{"formula": "copper nickel aluminum telluride Cu6NiAl7Te14", "sg": "P-4m2", "case": "double counting: fixed, bands: pbesol, kelvin: 600", "xc": "PBEsol+DMFT at 600 K with a fixed double counting", "magnetic ions' share of the states at the poorer edge of the gap by DMFT, taken as 0 if there is no gap or a wide band sets it [%]": 3}
{"formula": "HfMn3Ga8 intermetallic", "sg": "P3m1", "xc": "rSCAN", "net magnetic moment [μB/atom]": 0.9}
{"formula": "Cu2MoSe4", "sg": "P-42m", "case": "Sm on Cu's site", "xc": "HSE06", "remark": "further charges may be stable; 4f levels left out", "transition level above valence band (+2/+1) [eV]": 0.41, "transition level below conduction band (+2/+1) [eV]": 0.95}
{"formula": "HfZrSeO5", "sg": "Pm", "case": "ε = -1.5% along [010], all other strain components zero", "xc": "rev-vdW-DF2", "energy relative to the unstrained cell [meV/atom]": 3.118, "uniaxial stress, positive in tension [GPa]": -4.625}